- Ni₃Pd in Cmmm: MEAM (force field) conventional cell volume 97.20 Å³, number of atoms in the cell 8
- K₂ICl in P4/mmm: PBE+D3(BJ) conventional cell volume 151.2 Å³, number of formula units Z 1
- NbBiLi₂O₆ in R3: DFT (PBEsol) conventional cell volume (hexagonal axes, Z = 3) 330.7 Å³
- Sr2Ni2GaGe in P4mm: HSE06 hybrid DFT conventional cell volume 137.5 Å³, number of atoms in the cell 6, volume per atom 22.91 Å³
- Ta2Se5 in Pmmn: HSE06+D3 conventional cell volume 465.6 Å³, number of atoms in the cell 14
- InCuSr in C2/m: PET-OMat-S (machine-learned potential) conventional cell volume 317.0 Å³, number of atoms in the cell 12
- Ga₂Ti₆O in P3̄m1: N12 conventional cell volume 129.0 Å³, number of atoms in the cell 9, volume per atom 14.33 Å³
- LiScSe₂ in P3̄m1: r2SCAN meta-GGA conventional cell volume 82.54 Å³, number of formula units Z 1
- V₃YO₉ in C2/c: r2SCAN meta-GGA conventional cell volume 952.6 Å³, number of atoms in the cell 52
- Be₁₆Ta₃C₁₀ in P4/mmm: r2SCAN meta-GGA conventional cell volume (29 atoms) 221.9 Å³, volume per atom 7.650 Å³
- CaMgGeO4 in Pnma: HSE06 hybrid DFT conventional cell volume (Z = 4) 359.5 Å³
- LiMoO₆P in P2₁/c: r2SCAN meta-GGA conventional cell volume (36 atoms) 448.9 Å³, volume per atom 12.47 Å³
- IrTlNa₂Cl₈ in P2/m: r2SCAN+rVV10 conventional cell volume 289.2 Å³, number of formula units Z 1
- Cu₂TaCs₅P₄ in P2₁/c: r2SCAN meta-GGA conventional cell volume 1630 Å³, number of formula units Z 4
- Rh₆Ti₂B in Fm3̄m: PET-MAD-S 1.6 (machine-learned potential) conventional cell volume 482.9 Å³, number of formula units Z 4
- Bi₂Se₃ (bismuth selenide) in P2₁/m: r2SCAN+SOC conventional cell volume (Z = 2) 320.1 Å³
- Co₅Si₂B in I4/mcm: r2SCAN meta-GGA conventional cell volume 317.4 Å³, number of formula units Z 4, volume per atom 9.920 Å³
- Mo6BC3 in Amm2: DFT-LDA conventional cell volume 214.5 Å³, number of atoms in the cell 20
- Zr₇Na₂N₁₀ in C2/m: r2SCAN meta-GGA conventional cell volume 530.9 Å³, number of atoms in the cell 38
- Pd (palladium): DFT-LDA conventional cell volume 56.78 Å³, number of atoms in the cell 4
- tetragonal calcium titanate: DFT (PBE) conventional cell volume (Z = 4) 229.1 Å³
- Sn₃GeTe₂Se₂ in Cm: PET-OMat-S (machine-learned potential) conventional cell volume 486.5 Å³, number of formula units Z 2
- ordered Cd₀.₇₅Zn₀.₂₅Se in I4̄2m: PET-OMat-S (machine-learned potential) conventional cell volume (16 atoms) 451.2 Å³
- Hf3Ru3Ge2Si in P-62m: r2SCAN meta-GGA conventional cell volume 143.1 Å³, number of atoms in the cell 9
- Pd₂₀Ce₃Ge₆ in Fm3̄m: r2SCAN meta-GGA conventional cell volume (116 atoms) 1949 Å³
- Au2SnO3 in P212121: r2SCAN meta-GGA conventional cell volume (24 atoms) 381.1 Å³, volume per atom 15.88 Å³
- ZnCr₂O₄ (zinc chromite) in Fd3̄m: BEEF-vdW conventional cell volume 599.2 Å³, number of atoms in the cell 56, volume per atom 10.70 Å³
- PbFeRuZr in F4̄3m: r2SCAN meta-GGA conventional cell volume 264.8 Å³, number of atoms in the cell 16
- S₂O₂Cl₆ in P1̄: r2SCAN+D4 conventional cell volume (10 atoms) 258.6 Å³, volume per atom 25.86 Å³
- Cd₃Rh₂ in P3̄m1: HSE06 hybrid DFT conventional cell volume 95.21 Å³, number of atoms in the cell 5, volume per atom 19.04 Å³
- SnMn₂CdO₆ in R3: MACE-MPA-0 (machine-learned potential) conventional cell volume (hexagonal axes, Z = 3) 360.7 Å³
- Ca2RuH6 in Fm-3m: r2SCAN meta-GGA conventional cell volume 370.4 Å³, number of formula units Z 4